Computed values

Formula & Symmetry & System & Functional & Remark & Result \\
\hline
Mg$_7$Ca$_6$ & #166 & - & r²SCAN & metallic, and in good metals electrons carry most of the heat & bulk-to-shear modulus ratio 1.83; longitudinal sound velocity 5.30 km/s; transverse sound velocity 2.98 km/s; average elastic wave velocity v$_m$ 3.31 km/s; Θ$_D$ 314 K; minimum phonon thermal conductivity 0.63 W/m·K \\
LaZn(100) with a zirconium nitride (100) overlayer & - & - & r²SCAN+rVV10 & - & work of separation 2.06 J m⁻²; shortest nearest-neighbor distance across the interface 2.05 Å; contact potential difference V$_{CPD}$ -1.85 eV \\
AuMgBa$_2$ & #123 & - & r²SCAN & - & ⟨q$_{Bader}$⟩(Ba) 1.07 e; ⟨q$_{Bader}$⟩(Mg) -0.72 e; ⟨q$_{Bader}$⟩(Au) -1.41 e \\
AgPd$_3$Ca$_2$ & #166 & - & HSE06 & - & E$_{form}$ -0.68 eV per atom \\
TiNiCuIn & F-43m & - & rSCAN & - & D(E) averaged from about 0.2 eV below to about 0.2 eV above E$_F$ 0.480 states/eV per atom; average v$_F$ 3.375 10⁵ m/s \\
aluminum arsenide (110) deposited on La$_2$TiO$_5$(001) & - & - & r²SCAN+rVV10 with HSE06 band edges & - & hole barrier from AlAs into La$_2$TiO$_5$ 2.96 eV; electron barrier from La$_2$TiO$_5$ into AlAs -0.16 eV \\
RhOF & #59 & - & HSE06 & - & calculated band gap 2.11 eV \\
zirconium disulfide (0001) deposited on tin disulfide (0001) & - & - & r²SCAN+rVV10 with HSE06 band edges & - & hole barrier from ZrS$_2$ into SnS$_2$ 0.445 eV; electron barrier from SnS$_2$ into ZrS$_2$ -0.167 eV \\
ordered GeSe$_{0.5}$S$_{0.5}$ & #26 & nitrogen replacing sulfur & r²SCAN+rVV10 with HSE06 band edges & further charges may be stable & number of singly occupied orbitals in the 0 charge state 1; number of singly occupied orbitals in the -1 charge state 0.00 \\
CsBiZnF6 & P-31c & - & r²SCAN & - & VB1–VB2 splitting 0.00 eV \\
Tl$_3$LiK$_2$I$_6$ & #12 & - & r²SCAN+rVV10 & - & volume per atom 39.6 A^3/atom \\
ordered TiMnIrGe$_{0.5}$Si$_{0.5}$ & #115 & - & r²SCAN & - & ΔE$_{hull}$ 131 meV/atom; cohesive energy per atom 5.45 eV per atom; calculated density 11.03 g/cm³; energy of formation including the spin-orbit interaction -0.611 eV per atom \\